Calculated properties

compound, space group, functional, conventional cell volume (18 atoms) [Å³]
rubidium hexabromotellurate(IV), I4/m, DFT (r2SCAN), 642.7